## monoclinic GaAlO<sub>3</sub> in C2/m
DFT-r2SCAN results
ΔE<sub>f</sub>: -2.70 eV/atom

## Bi<sub>2</sub>MgTe<sub>4</sub> (bismuth magnesium telluride) in R-3m
r²SCAN+rVV10 results
pressure coefficient of the band gap dE_g/dP: -123 meV/GPa
calculated band gap volume deformation potential: 3.73 eV
calculated direct band gap deformation potential ∂E<sub>g</sub>,dir/∂ln V: 3.73 eV
bulk modulus: 30.4 GPa

## Zr<sub>3</sub>SnB (zirconium tin boride) in Cmcm
DFT-r2SCAN results
calculated bandgap energy: 0.00 eV

## SrPt intermetallic in Fm-3m
DFT-r2SCAN results
net spin moment: 0.00 μ_B/atom